Computed values

[r2SCAN] Sc₃NbO (Pm-3m): crystal density = 4.66 g/cm3, energy relative to competing phases = 127 meV atom⁻¹, energy of cohesion = 5.43 eV/atom, electronic density of states at the Fermi level N(E_F) = 0.88 per eV per atom
[PBEsol] CsNiH (Cmcm): lowest optical phonon frequency at Γ (imaginary shown as negative) = 42.91 cm^-1